Simulation summary

Mg36Hf4BiN3 in P-3m1 by r2SCAN => unit cell volume (Z = 1) 938.5 Å³
Ba3TiO5 in I4/mcm by r²SCAN0 => unit cell volume (36 atoms) 628.6 Å³
TaNb2B6 in R-3m by HISS+SOC => unit-cell volume (hexagonal axes, 27 atoms) 243.0 Å³
Mg4Te3S in Cm by r2SCAN => cell volume V 490.6 Å³, number of formula units Z 2
BaSr2Pd6Sn3 in C2/m by r2SCAN => volume of the conventional unit cell (Z = 2) 592.6 Å³
La2CuAuZn4Sn2 in Amm2 by r2SCAN => volume of the unit cell (Z = 2) 426.3 Å³
AgAl(SeO3)2 in Pna21 by r2SCAN => volume of the unit cell (Z = 4) 531.2 Å³
CuHgAl4 in P4/mmm by OFR2 => unit cell volume (6 atoms) 105.7 Å³
Ni4Tl2As3 in R3m by r2SCAN => cell volume (hexagonal axes) 456.6 Å³, number of atoms in the cell 27
Sr2AlO4 in I4/mmm by r2SCAN => cell volume V (Z = 2) 180.0 Å³
V5Se4 in I4/m by r2SCAN => unit-cell volume 287.3 Å³, number of formula units Z 2
HfIBr2 in C2/m by HSEsol => unit-cell volume 527.0 Å³, number of formula units Z 4
VSbP in Pmn21 by r²SCAN+rVV10 => volume of the conventional unit cell 118.9 Å³, number of atoms in the cell 6
Sr6TiO8 in Fm-3m by SevenNet-l3i5+D3(BJ) (machine-learned potential) => conventional cell volume 1011 Å³, number of formula units Z 4
In3P2Sb in Imm2 by r2SCAN => unit cell volume 343.1 Å³, number of formula units Z 2
Sc3MgSi in P4/nmm by r2SCAN => volume of the conventional unit cell 214.6 Å³, number of formula units Z 2